{"formula": "SrGa2As2O7", "sg": "R32", "xc": "r2SCAN", "net spin moment [Bohr magnetons per atom]": 0.00}
{"formula": "V₂DySrO₆", "sg": "P1̄", "xc": "r2SCAN+U", "remark": "4f moments left out", "net spin moment [Bohr magnetons per atom]": 0.00}